First-principles data

At the r2SCAN+rVV10 level, rhombohedral phosphorus (T/K = 300) shows a 50% quantile of the κ_L-weighted phonon frequency distribution for a 100 nm grain size of 157 cm^-1 and a 90% quantile of the κ_L-weighted phonon frequency distribution for a 100 nm grain size of 309 cm^-1.

At the PET-MAD-S 1.6+D3(BJ) (machine-learned potential) level, C₂H₆Hg [P2₁/c, #14] (remark: doubtful: it relaxed to a cell whose proportions differ from the given one's by over 8%) shows a volume per atom of 10.7 A^3/atom.

At the r2SCAN+D3(BJ)-ATM level, a substitutional chlorine impurity at the oxygen site in Al₂CNOSc [R3̄m, #166] (substitution level 1/8) shows a calculated HOMO-LUMO gap of 0.000 eV.

At the the RPA on formation and cohesion (on r2SCAN's orbitals) level, As2Te2Se [R-3m] shows a RPA atomization energy per atom of 2.53 eV atom⁻¹ and a formation energy from exact exchange plus RPA correlation (EXX+RPA) of -0.04 eV atom⁻¹.

At the r2SCAN level, CoCr₂Ir₉ [P4/mmm, #123] shows a chromium 3d density of states at the Fermi energy per eV per chromium atom of 0.81, a cobalt 3d density of states at the Fermi energy per eV per cobalt atom of 1.12 and an iridium 5d density of states at the Fermi energy per eV per iridium atom of 0.76.

At the r2SCAN level, BeO₇Si₂Sn₂ [P4̄2₁m, #113] shows a formation enthalpy of -2.35 eV atom⁻¹.

At the r2SCAN+rVV10 with HSE06 band edges level, the cubic NaCl (100)/trigonal MgO₂H₂ (0001) interface shows a VBO (NaCl − MgO₂H₂) of -1.49 eV and a CBO (NaCl − MgO₂H₂) of -1.35 eV.

At the r2SCAN level, CHf₂Te [P6₃/mmc, #194] shows a bare Drude plasma energy of 3.50 eV, a minimum Drude plasma frequency over polarization directions of 3.11 eV, a lowest plasmon frequency of 19.40 eV, a solar absorptance α_s (opaque) of 50 %, a daylight transmittance of a 10 nm film of 36 % and a spectral width of the hyperbolic regime of 0.00 eV.

According to r2SCAN, Al₃Ca₂Pd₂ [C2/m, #12] has a main component V_zz of the EFG tensor at Ca of -3.50 ×10²¹ V/m², a η of the EFG at Ca of 0.47, a Ca quadrupolar coupling constant C_Q (absolute value) of 3.46 MHz, a maximum calcium nuclear quadrupole resonance (NQR) frequency of 0.724 MHz, a main component V_zz of the EFG tensor at Pd of 9.01 ×10²¹ V/m² and a η of the EFG at Pd of 0.64.

At the r2SCAN level, SrTiTeO6 [P312] (at 600 K) shows a 50% quantile of the κ_L-weighted phonon frequency distribution for a 100 nm grain size of 73 cm^-1 and a 90% quantile of the κ_L-weighted phonon frequency distribution for a 100 nm grain size of 256 cm^-1.

At the r2SCAN level, Y3Zn8In [R3m] shows a DOS at the Fermi level of 0.51 per eV per atom.

At the r2SCAN+rVV10 level, amorphous 66.7HfO₂-24.7Nb₂O₅-8.7Ta₂O₅ (mol%) (remark: a learned potential made the glass) shows a mean Born effective charge (BEC) on hafnium atoms of 5.24 e, a mean Born effective charge (BEC) on niobium atoms of 5.72 e, a mean Born effective charge (BEC) on oxygen atoms of -2.42 e and a mean Born effective charge (BEC) on tantalum atoms of 5.68 e.

According to HSE06+BSE, lithium hexafluoroantimonate(V) [Fm3̄m, #225] has an electron–hole binding energy of the lowest direct excitonic state of 3.558 eV, a photon energy of the first optically allowed exciton resonance of 4.874 eV and a BSE refractive index at 589 nm of 1.422.

According to r2SCAN+rVV10, cubic AlP (111)A covered by antifluorite Na₂O (111) has a work of separation W_sep of 1.88 J/m², a shortest interatomic distance across the interface of 1.87 Å and an interface dipole of -4.30 eV.

At the rVV10 level, ClH₆IO₂ [R3m, #160] (under biaxial strain of -3% in the (0001) plane) shows a minimum optical phonon frequency ω_min at the Γ point (imaginary modes negative) of 70.46 cm^-1.

According to r2SCAN, Al₂CaLa [Fm3̄m, #225] has an elastic tensor component C44 of 51.41 GPa, a Hill-averaged Poisson ratio of 0.229, a polycrystalline longitudinal sound velocity of 4.863 km/s, a polycrystalline transverse sound velocity of 2.884 km/s and a Debye temperature Θ_D from the average sound velocity of 318.1 K.